Calculated properties

Formula; Space group; Case; Theory; Remark; Result
TlAgMg3Te5; P1; (03-2) surface; r2SCAN+rVV10; -; surface energy 0.43 J/m²
Ba1 Cd2 O9 Si3; P-1; -; r²SCAN; -; "electrons per atom (filled shells, O 2p) 5.2; band centre from the valence band top (filled shells, O 2p) -2.59 eV"
Ga1 Ti1 V2; Ama2; -; r²SCAN; -; resistivity times mean free path along worst axis 28.2 ×10⁻¹⁶ Ω m²
α-Al2O3; R-3c; C on Al's site next to Ge on Al's site; HSE; shallow levels aren't counted; highest stable charge 2 e